Computed values

formula & symmetry & case & method & a-axis phonon thermal conductivity κ$_{ph}$ [W m-1 K-1] & lattice thermal conductivity along the b axis [W m-1 K-1] & κ$_{ph}$ ∥ c [W m-1 K-1] \\
\hline
LuWO$_4$ & No. 13 & 600 K & r2SCAN+U & 3.9 & 2.5 & 3.9 \\
KLi3B4O8 & R-3 & at 600 K & r2SCAN & 1.6 & 1.6 & 1.4 \\